* SrPd2InSn, (100) film, about 9 Å thick (on the ordered crystal's own axes), with Si for the outermost Sn: HSEsol calculated band gap 0.0 eV